First-principles data

| Formula | Space group | Case | Functional | Remark | Result |
|---|---|---|---|---|---|
| TiV2O6 | Cm | - | Boltzmann equation in r²SCAN+U | without scattering by spins | ratio of the best direction's lattice thermal conductivity to the worst's at 300 K by the Boltzmann equation in r2SCAN+U 1.77; lattice thermal conductivity in its worst direction at 300 K by the Boltzmann equation in r2SCAN+U 6.24 W/(m K); mean lattice thermal conductivity in r2SCAN+U at 300 K 8.89 W/(m K) |
| CaRhZn | Pnma | - | DFT (r2SCAN) | - | formation energy -0.5 eV per atom |
| ordered AlP0.25As0.75 | I-42m | - | WC | - | electron effective mass 0.30 electron masses |
| K2NbBr6 | P21/c | - | hybrid DFT (HSE06) | - | sizes of the largest moments within atomic spheres (Nb) 0.70 μB |
| Fe5GaP | P4/mmm | - | DFT (r2SCAN) | - | electrons per atom (filled shells, Fe 3d) 6.8; band centre from the Fermi level (filled shells, Fe 3d) -2.84 eV; electrons per atom (filled shells, Ga 4s) 1.3; band centre from the Fermi level (filled shells, Ga 4s) -7.98 eV; electrons per atom (filled shells, Ga 4p) 2.8; band centre from the Fermi level (filled shells, Ga 4p) -4.06 eV |
| Ba2CuGa3 | Pmm2 | - | DFT (r2SCAN) | - | electrons per atom (filled shells, Ga 4p) 2.6; band centre from the Fermi level (filled shells, Ga 4p) -1.90 eV |
| TaFe5Pt6 | Cmmm | - | DFT (r2SCAN) | - | bulk modulus 224 GPa |
| BeZnSi2As4 | I-4 | (101) surface plane, terminated by half a plane of As, with Be beneath, from the bulk band edges | DFT (r2SCAN) | - | surface electron affinity 3.9 eV |